{"formula": "Ga2IrZr2", "sg": "P4/mnc", "xc": "r²SCAN", "electrons per atom (filled shells, Ga 4p)": 2.4, "band centre from the Fermi level (filled shells, Ga 4p) [eV]": -2.96}
{"formula": "CuAlS2(110) with a Rh(110) overlayer", "xc": "r2SCAN+rVV10", "shortest distance across [Å]": 2.22, "interface dipole [eV]": -0.37}
{"formula": "C2H2Cl2N2PbS2", "sg": "P212121", "xc": "r2SCAN+rVV10 shifted to the HSE06 gap", "refractive index at long wavelengths": 2.10, "electronic permittivity": 4.39, "refractive index at 589 nm": 2.19, "birefringence at long wavelengths": 0.205, "birefringence at 589 nm": 0.252, "Abbe number": 16}
{"formula": "Pd6Ca2Sb", "sg": "C2/m", "case": "Au substitutional on Pd (10-fold site), substitution level 1/24", "xc": "GGA-PBEsol", "substitution energy [eV]": 0.10}
{"formula": "GdNi2As2", "sg": "I4/mmm", "xc": "r²SCAN", "permittivity at 633 nm (ε1)": -0.97, "permittivity at 633 nm (ε2)": 15}
{"formula": "YLi3Se3", "sg": "R-3", "xc": "r²SCAN", "energy above hull [meV/atom]": 24, "cohesive energy [eV/atom]": 4.06, "density [g/cm³]": 3.72}
{"formula": "Pb5SeS4", "sg": "C2/m", "xc": "r2SCAN+rVV10", "electron density of states mass [m_e]": 0.42, "effective density of conduction states at 300 K [per cm³]": 6.8e+18, "distance to the next conduction band [eV]": 1.26, "hole mass [m_e]": 0.16, "hole density of states mass [m_e]": 0.35, "effective density of valence states at 300 K [per cm³]": 5.3e+18}
{"formula": "tetragonal Heusler SnFeRh2", "xc": "BEEF-vdW, with its ensemble's spread", "formation energy [eV per atom]": -0.32}
{"formula": "AlInSr2S5", "sg": "Cmc21", "xc": "r²SCAN", "electron Frohlich coupling": 1.78, "electron polaron binding [meV]": 53, "electron polaron mass [m_e]": 0.54, "hole Frohlich coupling": 3.71, "hole polaron binding [meV]": 112, "hole polaron mass [m_e]": 4.3}
{"formula": "TiMnCaSrO6", "sg": "P4mm", "xc": "r2SCAN+U", "nearest neighbours (Mn–O) [Å]": 1.86, "nearest neighbours (Ti–O) [Å]": 1.90, "nearest neighbours (Ca–O) [Å]": 2.59, "nearest neighbours (Sr–O) [Å]": 2.71}
{"formula": "PbSiP2", "sg": "I-42d", "xc": "HSE06+D3", "formation energy [eV per atom]": -0.03}
{"formula": "A15 AuTi3", "xc": "r²SCAN", "density [g/cm³]": 8.59, "energy above competing phases [meV/atom]": -112, "cohesive energy [eV/atom]": 4.76, "states at Fermi level [per eV per atom]": 0.85}
{"formula": "CuPdSrSbAs", "sg": "P4/nmm", "xc": "r²SCAN", "electrons per atom (filled shells, Sb 5p)": 4.3, "band centre from the Fermi level (filled shells, Sb 5p) [eV]": -2.99, "electrons per atom (filled shells, As 4s)": 1.7, "band centre from the Fermi level (filled shells, As 4s) [eV]": -11.11, "electrons per atom (filled shells, As 4p)": 3.7, "band centre from the Fermi level (filled shells, As 4p) [eV]": -3.57}
{"formula": "AlCu", "sg": "C2/m", "xc": "r²SCAN", "unscreened plasma energy of free electrons [eV]": 6.52, "least unscreened plasma energy over polarisations [eV]": 5.96, "lowest plasmon [eV]": 16.91, "plasmonic quality −ε1/ε2 at 633 nm": 0.16, "sunlight absorbed by an opaque piece [%]": 31, "daylight through a 10 nm film [%]": 10}
{"formula": "GaAgCl3Br", "sg": "P1", "xc": "HSE", "lowest optical phonon at the zone centre (negative if imaginary) [cm⁻¹]": 24.34}
{"formula": "NaFe2I8", "sg": "C2/m", "xc": "r2SCAN+U+rVV10", "field gradient Vzz (Na) [×10²¹ V/m²]": 0.34, "field gradient's asymmetry (Na)": 0.70, "quadrupole coupling size (Na) [MHz]": 0.843, "highest NQR line (Na) [MHz]": 0.455, "field gradient Vzz (Fe) [×10²¹ V/m²]": -1.59, "field gradient's asymmetry (Fe)": 0.05}
{"formula": "SnAl2S4", "sg": "Cccm", "case": "p-type carriers", "xc": "HSE06 with spin–orbit coupling", "highest power factor over relaxation time (with a coefficient of at least 100 microvolt per K, 300 K) [×10¹⁰ W/(m K² s)]": 3.5}
{"formula": "Cu2CdSiSe3S", "sg": "Pmn21", "case": "configurationally random alloy", "xc": "r²SCAN", "formation energy [eV per atom]": -0.51}
{"formula": "amorphous Ge31Si35Se34", "xc": "r2SCAN+rVV10", "remark": "a learned potential made the glass; this method failed its lab check; its conductivities tend to be low", "Allen-Feldman thermal conductivity (600 K) [W/(m K)]": 0.249}
{"formula": "rhombohedral molybdenum diboride", "xc": "r²SCAN", "mean interband ε2 from 800 to 2500 nm": 27}
{"formula": "K2U3O20I4", "sg": "P-1", "xc": "r²SCAN", "bulk modulus [GPa]": 26}
{"formula": "ZnPuF6·3H2O", "sg": "C2/c", "xc": "r²SCAN", "electron density of states mass [m_e]": 21, "effective density of conduction states at 300 K [per cm³]": 2.4e+21, "distance to the next conduction band of its spin [eV]": 0.00, "distance to the conduction bottom of the other spin [eV]": 0.97, "hole mass [m_e]": 23, "hole density of states mass [m_e]": 11}
{"formula": "YLa3Te4F4", "sg": "P2/m", "xc": "GGA-PBEsol", "remark": "doubtful", "mean electronic relative permittivity": 7.688, "long-wavelength refractive index (mean over directions)": 2.773}
{"formula": "Ga3Hf5", "sg": "P63/mcm", "xc": "r²SCAN", "mean interband ε2 from 800 to 2500 nm": 27}
{"formula": "CaMn(HAsO4)2·2H2O", "sg": "P-1", "xc": "r2SCAN+U+rVV10", "mean field temperature [K]": 6.4, "Curie Weiss temperature [K]": -9.8, "magnon bandwidth [meV]": 0.78}
{"formula": "Pnma GdAlO3(001) on C2/m SrBi2O4(100)", "xc": "r2SCAN+rVV10 with HSE06 band edges", "remark": "4f levels left out", "valence offset (film less substrate) [eV]": -0.973, "conduction offset (film less substrate) [eV]": 2.33}
{"formula": "Sc2ZrRh3Si3", "sg": "Amm2", "xc": "r²SCAN", "interband ε2 (3 eV)": 18, "interband ε2 (5 eV)": 8.9}
{"formula": "Tl4Ba3Sb4", "sg": "Immm", "xc": "r2SCAN+rVV10", "formation energy [eV per atom]": -0.70}
{"formula": "MoNpCrO6", "sg": "P-31c", "xc": "r2SCAN+U", "energy above hull [meV/atom]": 181, "density [g/cm³]": 7.50}
{"formula": "LaMoN3", "sg": "Pmc21", "case": "-1.6% uniaxial strain along [010]", "xc": "r²SCAN", "lowest optical phonon at the zone centre (negative if imaginary) [cm⁻¹]": -92.68, "mean electronic relative permittivity": 11.54, "long-wavelength refractive index (mean over directions)": 3.397}
{"formula": "LaAs2 (lanthanum diarsenide)", "sg": "P21/c", "case": "missing La atom", "xc": "r2SCAN+rVV10 with HSE06 band edges", "remark": "further charges may be stable", "transition level above valence band (-2/-3) [eV]": 0.14, "transition level below conduction band (-2/-3) [eV]": 0.26}
{"formula": "Hf3C2P", "sg": "P-3m1", "xc": "SevenNet-0 (machine-learned potential)", "remark": "without LO-TO splitting", "highest zone-center phonon frequency [cm⁻¹]": 551}